{"compound": "BaLa₂IrO₆(O₂)", "space_group": "P2/m", "system": "at T = 600 K", "method": "r²SCAN", "frequency at 50% cumulative lattice thermal conductivity for 100 nm grains [cm⁻¹]": 71, "frequency at 90% cumulative lattice thermal conductivity for 100 nm grains [cm⁻¹]": 372}
{"compound": "AgGaCr₄Se₈", "space_group": "F4̄3m", "system": "at T = 300 K", "method": "r²SCAN", "frequency at 50% cumulative lattice thermal conductivity for 100 nm grains [cm⁻¹]": 50, "frequency at 90% cumulative lattice thermal conductivity for 100 nm grains [cm⁻¹]": 126}